- Au₃Ge₄InLa₂ (P4̄m2, #115): DFT (r2SCAN) mean Bader basin volume (La) 23.2 Å³, mean Bader basin volume (Au) 24.5 Å³, mean Bader basin volume (In) 21.1 Å³, mean Bader basin volume (Ge) 19.3 Å³
- AsAu₄Ca (F4̄3m, #216): DFT (r2SCAN) mean Bader basin volume (Ca) 13.4 Å³, mean Bader basin volume (Au) 20.8 Å³, mean Bader basin volume (As) 24.4 Å³
- Y3Zr2N4 (P-3m1): r2SCAN+rVV10 mean Bader basin volume (Y) 17.8 Å³, mean Bader basin volume (Zr) 11.8 Å³, mean Bader basin volume (N) 14.1 Å³
- Fe₄Pt₅V (P4/mmm, #123): DFT (r2SCAN) mean Bader basin volume (V) 9.4 Å³, mean Bader basin volume (Fe) 10.2 Å³, mean Bader basin volume (Pt) 17.8 Å³
- La2Pt9Zn (Cmmm): DFT (r2SCAN) mean Bader basin volume (La) 20.0 Å³, mean Bader basin volume (Pt) 18.9 Å³, mean Bader basin volume (Zn) 12.0 Å³
- Ba₂FeTe₃ (Pnma, #62): r2SCAN+rVV10 mean Bader basin volume (Ba) 28.8 Å³, mean Bader basin volume (Fe) 16.3 Å³, mean Bader basin volume (Te) 46.2 Å³
- Cl₂H₂Zn (P4₂/mmc, #131): r2SCAN+rVV10 mean Bader basin volume (Zn) 12.4 Å³, mean Bader basin volume (H) 9.0 Å³, mean Bader basin volume (Cl) 30.1 Å³
- Ca6Si2Bi (Immm): DFT (r2SCAN) mean Bader basin volume (Ca) 18.0 Å³, mean Bader basin volume (Si) 39.5 Å³, mean Bader basin volume (Bi) 62.4 Å³
- AsS₄Sr₆ (Cmcm, #63): r2SCAN+rVV10 mean Bader basin volume (Sr) 20.7 Å³, mean Bader basin volume (As) 49.5 Å³, mean Bader basin volume (S) 35.8 Å³
- Ge₂LaV₂ (I4/mmm, #139): DFT (r2SCAN) mean Bader basin volume (La) 21.6 Å³, mean Bader basin volume (V) 13.9 Å³, mean Bader basin volume (Ge) 23.8 Å³
- FeMn₂O₆W (P1, #1): r2SCAN+U mean Bader basin volume (Mn) 10.2 Å³, mean Bader basin volume (Fe) 9.6 Å³, mean Bader basin volume (W) 8.6 Å³, mean Bader basin volume (O) 12.4 Å³
- AgDySi (P6̄2m, #189): DFT (r2SCAN) mean Bader basin volume (Dy) 16.8 Å³, mean Bader basin volume (Ag) 20.4 Å³, mean Bader basin volume (Si) 22.2 Å³
- SrNi2Sn2O7 (I4/mmm): r2SCAN+U mean Bader basin volume (Sr) 17.2 Å³, mean Bader basin volume (Ni) 8.7 Å³, mean Bader basin volume (Sn) 9.3 Å³, mean Bader basin volume (O) 12.8 Å³
- InO₉Sr₃Ti₂ (P3̄m1, #164): DFT (r2SCAN) mean Bader basin volume (Sr) 16.4 Å³, mean Bader basin volume (In) 10.5 Å³, mean Bader basin volume (Ti) 6.6 Å³, mean Bader basin volume (O) 13.3 Å³
- CCl₁₄Zr₆ (Cmce, #64): DFT (r2SCAN) mean Bader basin volume (Zr) 13.0 Å³, mean Bader basin volume (C) 15.3 Å³, mean Bader basin volume (Cl) 28.9 Å³
- Cl₆HgPdRb₂ (I4/mmm, #139): r2SCAN+rVV10 mean Bader basin volume (Rb) 30.0 Å³, mean Bader basin volume (Hg) 20.2 Å³, mean Bader basin volume (Pd) 15.7 Å³, mean Bader basin volume (Cl) 30.4 Å³